Calculated properties

Within r²SCAN, Co<sub>3</sub>Ni<sub>3</sub>Sn<sub>4</sub>Te<sub>3</sub>S [Cm, no. 8] (remark: doubtful: it relaxed to a cell whose proportions differ from the given one's by over 8%) is found to have a conventional cell volume of 541.8 Å³ and a number of formula units Z of 2. WB<sub>2</sub> [R-3m, no. 166] was studied in HSE06, where its conventional cell volume (hexagonal axes, 18 atoms) equals 162.9 Å³ and its volume per atom equals 9.053 Å³. HfZrPd<sub>4</sub> [Cmmm, no. 65] was studied in LDA, where its conventional cell volume (12 atoms) equals 194.4 Å³. Zn<sub>3</sub>BeTe<sub>4</sub> [P-43m, no. 215] was studied in HSEsol, where its conventional cell volume (8 atoms) equals 210.9 Å³. Within r²SCAN, cubic RbCdF<sub>3</sub> [Pm-3m, no. 221] is found to have a conventional cell volume of 86.08 Å³, a number of formula units Z of 1 and a volume per atom of 17.22 Å³. Within MACE-MPA-0 (machine-learned potential), Ca<sub>3</sub>SrO<sub>4</sub> [Cmmm, no. 65] is found to have a conventional cell volume of 239.7 Å³ and a number of atoms in the cell of 16. Within PET-OMat-S (machine-learned potential), Ti<sub>2</sub>CN [R-3m, no. 166] is found to have a conventional cell volume (hexagonal axes, Z = 3) of 118.9 Å³. Ta<sub>3</sub>AlC<sub>4</sub> [Cmmm, no. 65] was studied in BLYP, where its conventional cell volume equals 179.6 Å³ and its number of atoms in the cell equals 16. LiAuCu [Imma, no. 74] was studied in PBEsol, where its conventional cell volume (Z = 4) equals 188.5 Å³. KCoGe<sub>2</sub>O<sub>6</sub> [C2/c, no. 15] was studied in PBE+U, where its conventional cell volume (Z = 4) equals 521.6 Å³ and its volume per atom equals 13.04 Å³. Within r2SCAN+D4, C<sub>4</sub>H<sub>9</sub>NS<sub>3</sub> [P2<sub>1</sub>2<sub>1</sub>2<sub>1</sub>, no. 19] is found to have a conventional cell volume of 819.7 Å³ and a number of atoms in the cell of 68. Cd<sub>5</sub>ZnS<sub>5</sub>Te [Cm, no. 8] was studied in HSE06, where its conventional cell volume (Z = 2) equals 568.4 Å³. Ag<sub>2</sub>InNbO<sub>5</sub> [P4mm, no. 99] was studied in PBE, where its conventional cell volume (9 atoms) equals 134.9 Å³. Within r2SCAN+rVV10, Cs<sub>3</sub>InF<sub>6</sub> [Fm-3m, no. 225] is found to have a conventional cell volume (Z = 4) of 897.6 Å³. Within r2SCAN+rVV10, LiTaTeO<sub>6</sub> [R3, no. 146] is found to have a conventional cell volume (hexagonal axes) of 301.6 Å³ and a number of atoms in the cell of 27. cubic BaCl<sub>2</sub> was studied in PET-MAD-S 1.6 (machine-learned potential), where its conventional cell volume equals 395.3 Å³, its number of formula units Z equals 4 and its volume per atom equals 32.94 Å³. Cr<sub>2</sub>Si [Cmcm, no. 63] was studied in r²SCAN, where its conventional cell volume (96 atoms) equals 1208 Å³. Within PET-MAD-S 1.6 (machine-learned potential), In<sub>2</sub>AlGaSe<sub>4</sub> [C2, no. 5] is found to have a conventional cell volume of 450.7 Å³ and a number of formula units Z of 2. Mn<sub>2</sub>RhAu<sub>2</sub> [I4/mmm, no. 139] was studied in r²SCAN, where its conventional cell volume (10 atoms) equals 157.4 Å³ and its volume per atom equals 15.74 Å³. Ba<sub>3</sub>B<sub>6</sub>O<sub>11</sub>F<sub>2</sub> [P2<sub>1</sub>, no. 4] was studied in r2SCAN+rVV10, where its conventional cell volume (44 atoms) equals 525.8 Å³. CoSnO<sub>3</sub> [R3c, no. 161] was studied in r²SCAN, where its conventional cell volume (hexagonal axes) equals 336.0 Å³, its number of atoms in the cell equals 30 and its volume per atom equals 11.20 Å³. MgGeP<sub>2</sub> [I-42d, no. 122] was studied in PBEsol, where its conventional cell volume equals 350.6 Å³ and its number of atoms in the cell equals 16. Within LDA, BiAsSTe<sub>2</sub> [R3m, no. 160] is found to have a conventional cell volume (hexagonal axes, Z = 3) of 397.2 Å³. LiRaSF [P4/nmm, no. 129] was studied in HSE06, where its conventional cell volume equals 169.2 Å³ and its number of atoms in the cell equals 8.